Simulation summary

crystal	symmetry	method	mean polar LO phonon energy [meV]
pyrite-type CdS2	Pa-3	r2SCAN meta-GGA	25
alpha-TeO2	P4_12_12	r2SCAN meta-GGA	58
CaYCuSeS2	Cmcm	r2SCAN meta-GGA	33
Mg2ZnTeO6	R3	r2SCAN meta-GGA	66
Mg3PN	P4/mbm	r2SCAN meta-GGA	49
Na3Ca3AlP4	P6_3mc	r2SCAN meta-GGA	36
Ba2Zn2(PO4)2(TeO3)	P21/c	r2SCAN meta-GGA	42
MgGa2Se4	I-4	r²SCAN+rVV10 and r²SCAN	33
PbFCl-type NdSeF	-	r2SCAN meta-GGA	34
Sn3Se2S2	C2/m	r²SCAN+rVV10 and r²SCAN	25
CsTaI6	C2/c	r²SCAN+rVV10 and r²SCAN	16
Ca2ZnAs2	Cmc2_1	r2SCAN meta-GGA	29
Mg6NiO8	Fm-3m	r²SCAN+U	78
Al2CO	Pna21	r2SCAN meta-GGA	92
Lu15YO24	C2	r2SCAN meta-GGA	70
WMoSeS3	P3m1	r²SCAN+rVV10 and r²SCAN	39
BaTaF7	Pa-3	r2SCAN meta-GGA	36
Ca3In2P4	Pnnm	r2SCAN meta-GGA	31
BiCuP2Se6	R-3	r²SCAN+rVV10 and r²SCAN	18
Ca3B2S6	C2/c	r2SCAN meta-GGA	34
beta-NaFeO2-type ZnGeN2	-	r2SCAN meta-GGA	84
AgHgPS4	Pc	r2SCAN meta-GGA	20
PdP2S6	C2	r²SCAN+rVV10 and r²SCAN	36
Ca2ZnN2	I4/mmm	r2SCAN meta-GGA	57